Calculated properties

AgInGeSe4 (I-4, no. 82) by r2SCAN+rVV10 => unit cell volume (14 atoms) 382.2 Å³
Ti2MoRu (P4/mmm) by DFT-HSE06 => volume of the unit cell (Z = 1) 59.47 Å³
BaSrSnTiO6 (Pmmm, no. 47) by rigid-ion Morse (force field) => volume of the conventional unit cell (10 atoms) 130.8 Å³
CoCuSbP (P3m1, no. 156) by RPBE => conventional cell volume (Z = 1) 65.88 Å³
Sc6Ga2N (Fm-3m, no. 225) by DFT-PBEsol => unit-cell volume (36 atoms) 655.9 Å³
Zr2InC MAX phase (P63/mmc) by DFT-r2SCAN => volume of the unit cell (8 atoms) 147.2 Å³
In3P2As (I-4m2) by MACE-MPA-0+D3(BJ) (machine-learned potential) => volume of the unit cell 321.6 Å³, number of formula units Z 2
V4Co4SnSi3 (P-43m) by PET-OMat-S (machine-learned potential) => unit cell volume 168.1 Å³, number of atoms in the cell 12
Pb3Hg2S4Se (R3m, no. 160) by MACE-MPA-0+D3(BJ) (machine-learned potential) => conventional cell volume (hexagonal axes, 30 atoms) 731.9 Å³
CsBrF2 (R-3m, no. 166) by MS0 => unit cell volume (hexagonal axes) 293.3 Å³, number of formula units Z 3
RhAlCu6 (P4/mmm, no. 123) by DFT-PBEsol => unit cell volume 95.74 Å³, number of formula units Z 1
Pd4Mg3Al (I4/mmm, no. 139) by DFT-PBEsol => unit cell volume 241.8 Å³, number of atoms in the cell 16, volume per atom 15.11 Å³
TaMoSe3Br (P3m1) by r2SCAN+D4 => cell volume V 140.1 Å³, number of atoms in the cell 6
gamma''-iron mononitride by DFT (LDA) (remark: doubtful) => unit cell volume (Z = 4) 71.08 Å³
In3Al2GaSb6 (P31m, no. 157) by PBE0-1/3 => volume of the conventional unit cell (Z = 1) 379.6 Å³
Ge7Si (Cmm2) by GFN1-xTB (tight binding) => unit cell volume 768.2 Å³, number of atoms in the cell 32
ThCr2Si2-type SrPd2Sb2 (I4/mmm) by r2SCAN+rVV10 => volume of the conventional unit cell 234.3 Å³, number of atoms in the cell 10
Au3Ge (P63/mmc, no. 194) by PET-MAD-S 1.6 (machine-learned potential) => volume of the conventional unit cell 142.4 Å³, number of atoms in the cell 8
Hf2ZrSnO8 (Immm, no. 71) by DFT-PBEsol => unit cell volume (24 atoms) 298.1 Å³, volume per atom 12.42 Å³
magnesium orthostannate (Mg2SnO4) (C2/m, no. 12) by DFT-r2SCAN => cell volume 159.9 Å³, number of atoms in the cell 14
Ge3Pb5 (R3m, no. 160) by DFT (LDA) => volume of the conventional unit cell (hexagonal axes) 793.3 Å³, number of atoms in the cell 24
CdZnSn2O6 (R3, no. 146) by MACE-MPA-0 (machine-learned potential) => cell volume V (hexagonal axes, 30 atoms) 379.7 Å³, volume per atom 12.66 Å³
KFe2S2 (I4/mmm, no. 139) by DFT-r2SCAN => unit cell volume (10 atoms) 168.8 Å³, volume per atom 16.88 Å³
RbBr (R3m) by DFT-HSE06 => unit cell volume (hexagonal axes, Z = 6) 509.5 Å³